Simulation summary

Crystal & Symmetry & Method & Conventional cell volume [Å³] & Number of formula units Z \\
\hline
tetragonal K2TeI4 & #139 & AM05 & 654.6 & 2 \\